crystal, symmetry, theory, result
tetragonal samarium iron carbide (SmFe2C2), I4/mmm, MACE-MPA-0 (machine-learned potential), cell volume (Z = 2) 117.3 Å³
trigonal Rb2Ta2O3F6, P-3m1, HSE, volume of the unit cell 226.1 Å³; number of atoms in the cell 13
hexagonal Ti3Ni3Si2Ge, P-6, LDA, cell volume V 114.6 Å³; number of atoms in the cell 9
rocksalt LaTe, -, r²SCAN, cell volume 273.5 Å³; number of formula units Z 4
monoclinic sodium lithium rhenium oxide (Na3Li2ReO6), C2, r²SCAN, unit cell volume 254.8 Å³; number of atoms in the cell 24; volume per atom 10.62 Å³
Cs2MnH3F3, Fmm2, PET-OMat-S+D3(BJ) (machine-learned potential), unit-cell volume 700.7 Å³; number of atoms in the cell 36
monoclinic Pb5Ge3O8, Cm, rev-vdW-DF2, conventional cell volume (Z = 2) 567.6 Å³
fcc Ag, -, GGA-PBEsol, volume of the conventional unit cell 66.66 Å³; number of atoms in the cell 4